Computed values

FrNpF6 in P-1 was studied in r²SCAN+U, where its electrons per atom (filled shells, Np 6d) equals 1.3, its band centre from the valence band top (filled shells, Np 6d) equals -4.20 eV, its electrons per atom (filled shells, Np 5f) equals 3.4, its band centre from the valence band top (filled shells, Np 5f) equals -1.81 eV, its electrons per atom (filled shells, F 2p) equals 5.4 and its band centre from the valence band top (filled shells, F 2p) equals -3.28 eV.

Within r²SCAN+rVV10, Ca2InBiAs in P21/m is found to have an electrons per atom (filled shells, In 5s) of 1.3, a band centre from the Fermi level (filled shells, In 5s) of -5.92 eV, an electrons per atom (filled shells, In 5p) of 2.1, an electrons per atom (filled shells, Bi 6s) of 1.8, a band centre from the Fermi level (filled shells, Bi 6s) of -10.96 eV and an electrons per atom (filled shells, Bi 6p) of 3.9.

NiFeN in P4/mmm was studied in r2SCAN meta-GGA, where its electrons per atom (filled shells, Ni 3d) equals 8.8, its band centre from the Fermi level (filled shells, Ni 3d) equals -1.91 eV, its electrons per atom (filled shells, Fe 3d) equals 6.4, its band centre from the Fermi level (filled shells, Fe 3d) equals -3.54 eV, its electrons per atom (filled shells, N 2p) equals 4.4 and its band centre from the Fermi level (filled shells, N 2p) equals -6.35 eV.

IrSe2 in P-1 was studied in r²SCAN+rVV10, where its electrons per atom (filled shells, Ir 5d) equals 7.6, its band centre from the valence band top (filled shells, Ir 5d) equals -3.47 eV, its electrons per atom (filled shells, Se 4p) equals 4.2 and its band centre from the valence band top (filled shells, Se 4p) equals -3.87 eV.

MoNi4 in I4/m was studied in r2SCAN meta-GGA, where its electrons per atom (filled shells, Mo 4d) equals 5.4, its band centre from the Fermi level (filled shells, Mo 4d) equals -3.36 eV, its electrons per atom (filled shells, Ni 3d) equals 8.8 and its band centre from the Fermi level (filled shells, Ni 3d) equals -2.07 eV.

Within r²SCAN+rVV10, LiTeO2Br in P21/m is found to have an electrons per atom (filled shells, O 2p) of 5.0 and a band centre from the valence band top (filled shells, O 2p) of -3.64 eV.

C18H11N3O2 in P1 was studied in r²SCAN+rVV10, where its electrons per atom (filled shells, C 2p) equals 2.7, its band centre from the valence band top (filled shells, C 2p) equals -5.29 eV, its electrons per atom (filled shells, H 1s) equals 0.7, its band centre from the valence band top (filled shells, H 1s) equals -6.13 eV, its electrons per atom (filled shells, O 2p) equals 4.4 and its band centre from the valence band top (filled shells, O 2p) equals -4.23 eV.

CsBaAs3 in C2/m was studied in r²SCAN+rVV10, where its electrons per atom (filled shells, Cs 5p) equals 5.9, its band centre from the valence band top (filled shells, Cs 5p) equals -9.69 eV, its electrons per atom (filled shells, Ba 5p) equals 6.0, its band centre from the valence band top (filled shells, Ba 5p) equals -13.63 eV, its electrons per atom (filled shells, As 4s) equals 1.7 and its band centre from the valence band top (filled shells, As 4s) equals -10.59 eV.

Within r²SCAN+rVV10, Na4Ba3P4 in Immm is found to have an electrons per atom (filled shells, Ba 5p) of 6.0, a band centre from the valence band top (filled shells, Ba 5p) of -13.51 eV, an electrons per atom (filled shells, P 3p) of 4.7 and a band centre from the valence band top (filled shells, P 3p) of -1.47 eV.

Within r2SCAN meta-GGA, LaTa2O5N in P1 is found to have an electrons per atom (filled shells, O 2p) of 4.9, a band centre from the valence band top (filled shells, O 2p) of -3.45 eV, an electrons per atom (filled shells, N 2p) of 4.1 and a band centre from the valence band top (filled shells, N 2p) of -1.61 eV.

Cu2CoCl5 in Cm was studied in r²SCAN+U+rVV10, where its electrons per atom (filled shells, Cu 3d) equals 9.6, its band centre from the Fermi level (filled shells, Cu 3d) equals -1.77 eV, its electrons per atom (filled shells, Co 3d) equals 7.2, its band centre from the Fermi level (filled shells, Co 3d) equals -4.12 eV, its electrons per atom (filled shells, Cl 3p) equals 5.6 and its band centre from the Fermi level (filled shells, Cl 3p) equals -3.61 eV.

Within r2SCAN meta-GGA, Zr2Pd2Ag2InAl in P-4m2 is found to have an electrons per atom (filled shells, In 5s) of 1.2, a band centre from the Fermi level (filled shells, In 5s) of -6.35 eV, an electrons per atom (filled shells, In 5p) of 2.6, a band centre from the Fermi level (filled shells, In 5p) of -2.84 eV, an electrons per atom (filled shells, Al 3p) of 2.6 and a band centre from the Fermi level (filled shells, Al 3p) of -2.90 eV.

KMnCrCl5 in C2/c was studied in r²SCAN+U+rVV10, where its electrons per atom (filled shells, K 3p) equals 6.0, its band centre from the valence band top (filled shells, K 3p) equals -13.10 eV, its electrons per atom (filled shells, Mn 3d) equals 5.2, its band centre from the valence band top (filled shells, Mn 3d) equals -3.73 eV, its electrons per atom (filled shells, Cr 3d) equals 4.6 and its band centre from the valence band top (filled shells, Cr 3d) equals -1.77 eV.

K2Hf(AsO4)2 in P-3 was studied in r2SCAN meta-GGA, where its electrons per atom (filled shells, K 3p) equals 6.0, its band centre from the valence band top (filled shells, K 3p) equals -11.02 eV, its electrons per atom (filled shells, Hf 5d) equals 1.7, its band centre from the valence band top (filled shells, Hf 5d) equals -3.18 eV, its electrons per atom (filled shells, As 4s) equals 0.5 and its band centre from the valence band top (filled shells, As 4s) equals -7.82 eV.

Sr3Ga4Ge4 in C2/m was studied in r2SCAN meta-GGA, where its electrons per atom (filled shells, Ga 4s) equals 1.3, its band centre from the Fermi level (filled shells, Ga 4s) equals -6.39 eV, its electrons per atom (filled shells, Ga 4p) equals 2.2, its band centre from the Fermi level (filled shells, Ga 4p) equals -3.49 eV, its electrons per atom (filled shells, Ge 4s) equals 1.4 and its band centre from the Fermi level (filled shells, Ge 4s) equals -8.91 eV.

C10H12F6O6 in P21/c was studied in r²SCAN+rVV10, where its electrons per atom (filled shells, F 2p) equals 5.3 and its band centre from the valence band top (filled shells, F 2p) equals -4.84 eV.

Ba3Sr2As3 in P63/mcm was studied in r²SCAN+rVV10, where its electrons per atom (filled shells, Ba 5p) equals 6.0, its band centre from the valence band top (filled shells, Ba 5p) equals -13.85 eV, its electrons per atom (filled shells, As 4s) equals 1.8, its band centre from the valence band top (filled shells, As 4s) equals -9.77 eV, its electrons per atom (filled shells, As 4p) equals 4.9 and its band centre from the valence band top (filled shells, As 4p) equals -1.83 eV.

Hf3Zr3FeGa2 in P-62m was studied in r2SCAN meta-GGA, where its electrons per atom (filled shells, Ga 4s) equals 1.2, its band centre from the Fermi level (filled shells, Ga 4s) equals -6.35 eV, its electrons per atom (filled shells, Ga 4p) equals 2.5 and its band centre from the Fermi level (filled shells, Ga 4p) equals -2.01 eV.

C24H20N2O10Pb2 in P-1 was studied in r²SCAN+rVV10, where its electrons per atom (filled shells, Pb 6p) equals 0.9, its band centre from the valence band top (filled shells, Pb 6p) equals -3.25 eV, its electrons per atom (filled shells, C 2p) equals 2.6, its band centre from the valence band top (filled shells, C 2p) equals -4.60 eV, its electrons per atom (filled shells, O 2p) equals 4.7 and its band centre from the valence band top (filled shells, O 2p) equals -3.49 eV.

Within r²SCAN+rVV10, Rb3YSb2Se6 in C2/m is found to have an electrons per atom (filled shells, Rb 4p) of 6.0, a band centre from the valence band top (filled shells, Rb 4p) of -11.06 eV, an electrons per atom (filled shells, Y 4d) of 1.7, an electrons per atom (filled shells, Sb 5s) of 2.0, a band centre from the valence band top (filled shells, Sb 5s) of -7.86 eV and an electrons per atom (filled shells, Sb 5p) of 2.3.

Within r2SCAN meta-GGA, Pt2PdIn in P21/m is found to have an electrons per atom (filled shells, In 5p) of 2.1 and a band centre from the Fermi level (filled shells, In 5p) of -4.25 eV.

Ti6CN in P-31c was studied in r2SCAN meta-GGA, where its electrons per atom (filled shells, Ti 3d) equals 2.8, its band centre from the Fermi level (filled shells, Ti 3d) equals -1.41 eV, its electrons per atom (filled shells, C 2p) equals 3.4, its band centre from the Fermi level (filled shells, C 2p) equals -3.38 eV, its electrons per atom (filled shells, N 2p) equals 4.2 and its band centre from the Fermi level (filled shells, N 2p) equals -5.12 eV.

Within r2SCAN meta-GGA, CrSn3(PO4)6 in R3 is found to have an electrons per atom (filled shells, Cr 3d) of 4.0, a band centre from the valence band top (filled shells, Cr 3d) of -4.27 eV, an electrons per atom (filled shells, Sn 5s) of 0.6, a band centre from the valence band top (filled shells, Sn 5s) of -8.40 eV, an electrons per atom (filled shells, Sn 5p) of 0.9 and a band centre from the valence band top (filled shells, Sn 5p) of -5.69 eV.

Within r²SCAN+U, CoMn2Fe3(PO4)6 in P1 is found to have an electrons per atom (filled shells, Co 3d) of 6.7, a band centre from the valence band top (filled shells, Co 3d) of -4.79 eV, an electrons per atom (filled shells, Mn 3d) of 4.9, a band centre from the valence band top (filled shells, Mn 3d) of -3.78 eV, an electrons per atom (filled shells, Fe 3d) of 5.6 and a band centre from the valence band top (filled shells, Fe 3d) of -5.71 eV.